Simulation summary

r2SCAN meta-GGA run on half-Heusler LiZnSb finished: nearest-neighbour bond length d(Li–Sb) = 2.75 Å, nearest-neighbour bond length d(Zn–Sb) = 2.75 Å
r2SCAN+rVV10 with HSE06 band edges run on Ga4GeSb2Te (I-42m, tetragonal), Si-on-Ga substitution (Si_{Ga}), growth conditions most conducive to defect formation (remark: further charges may be stable) finished: formation energy at the VBM for charge state +1 = 0.67 eV, formation energy at the VBM for charge state -1 = 2.44 eV
optPBE-vdW run on orthorhombic SiS2 (Ibam) finished: wavenumber of the lowest-lying optical phonon at the Brillouin zone centre (negative if imaginary) = 78.47 cm^-1
r2SCAN with HSE06 band edges run on CaCuN (calcium copper nitride) (P4_2/mmc, tetragonal), Cu monovacancy (V_{Cu}), growth conditions most conducive to defect formation finished: ΔH_f (E_F = E_VBM + E_g/2) = 1.47 eV
r2SCAN meta-GGA run on Mn4Ni3As4 (manganese nickel arsenide) (P-43m, cubic) finished: density = 6.84 g/cm^3, E_compound − E_competing phases = -11 meV per atom, cohesive energy = 3.92 eV per atom, DOS(E_F) = 0.32 per eV per atom
r2SCAN+rVV10 run on Sb3Br2F16 (C2/c) finished: fluorine 2p occupation number per atom = 5.6, barycentre of the filled part of the F 2p band referenced to the valence band edge E_v = -3.67 eV
r2SCAN+rVV10 run on IrO(NO3)2 (P1, triclinic) finished: chain–chain binding energy E_bind = 125 meV/Å
r2SCAN and r2SCAN+rVV10 run on orthorhombic LiInSe2 (remark: signs depend on the cell's orientation) finished: linear electrooptic coefficient r33 (ionic term) = -0.05 pm/V, linear electrooptic coefficient r23 (ionic term) = 0.40 pm/V, linear electrooptic coefficient r51 (ionic term) = 0.23 pm/V, linear electrooptic coefficient r13 (ionic term) = -0.04 pm/V, linear electrooptic coefficient r42 (ionic term) = -0.04 pm/V
GAM run on AgIn3Sb2Te2 (P-4m2, tetragonal), (001) biaxial strain, ε = +2% finished: mean atomic volume = 38.9 A^3/atom
LAK run on SnGe6Si (R3, rhombohedral), neutral Sn monovacancy (V_{Sn}), 32-atom simulation cell finished: DOS within ~0.4 eV of E_F = 0.232 states/eV per atom
HSE06 + SOC run on Sc11Nb3O24 (scandium niobium oxide) (P1, triclinic), mobile holes (h⁺) finished: peak relaxation-time-normalized power factor at 300 K = 9.5 ×10¹⁰ W/(m K² s), peak relaxation-time-normalized power factor at 600 K = 14 ×10¹⁰ W/(m K² s), peak relaxation-time-normalized power factor at 900 K = 14 ×10¹⁰ W/(m K² s)
r2SCAN meta-GGA run on TiNbAlC (titanium niobium aluminum carbide) (P-6m2, hexagonal) finished: wavelength of the dip in R(λ) = 540 nm, dip reflectance = 42 %
r2SCAN meta-GGA run on Na2Li2ZnTeO6 (C2, monoclinic) finished: hole effective mass at 6° from the a axis = 4.5 m0, m_h* along b = 7.7 m0, valence-band hole effective mass at an angle of 6° to the reciprocal axis c* = 9.2 m0
r2SCAN meta-GGA run on ScPtBe (Cmcm), (130) surface finished: E_vac − E_F = 3.75 eV
r2SCAN meta-GGA run on La2Pt3ZnGe4 (lanthanum platinum zinc germanide) (P-4m2, tetragonal) finished: DOS at E_F with SOC = 0.37 per eV per atom
PBE+D3 run on Ti3AlC2 (titanium aluminum carbide) (P6_3/mmc, hexagonal) finished: ΔH_f = -0.80 eV per atom